crystal, space group, theory, result
Al₂NiRu, I4/mmm, TPSS, unit cell volume (Z = 4) 202.0 Å³; volume per atom 12.63 Å³
Bi₂Nb₃P₂Ta, Pmm2, DFT (PBEsol), volume of the conventional unit cell 151.9 Å³; number of formula units Z 1
Bi2(SeO3)2(SeO4), C2/c, r²SCANh, cell volume 898.8 Å³; number of formula units Z 4; volume per atom 14.98 Å³
Mg₂SSe, Ima2, r2SCAN meta-GGA, cell volume 778.3 Å³; number of formula units Z 8; volume per atom 24.32 Å³
Cu₂P₂Sc, P3̄m1, r2SCAN meta-GGA, unit cell volume (Z = 1) 77.00 Å³
AsCaClMg, Pmm2, MS2, cell volume (Z = 1) 97.47 Å³
GeMgO₃, C2/m, PET-OMAD-S (machine-learned potential), unit cell volume 217.9 Å³; number of formula units Z 4
O₄SiSn, Pnc2, SevenNet-0+D3(BJ) (machine-learned potential), unit cell volume 123.6 Å³; number of atoms in the cell 12
O₆PdTa₂, Cmmm, vdW-DF3-opt1, unit-cell volume 428.5 Å³; number of formula units Z 4
CoNi₄PdPt₃, Fmm2, r2SCAN meta-GGA, conventional cell volume 466.4 Å³; number of formula units Z 4; volume per atom 12.95 Å³
Cs2SnI6, Fm-3m, SevenNet-l3i5+D3(BJ) (machine-learned potential), conventional cell volume (Z = 4) 1573 Å³; volume per atom 43.68 Å³
LiInTe2, P-4m2, rev-vdW-DF2, unit-cell volume (Z = 1) 133.3 Å³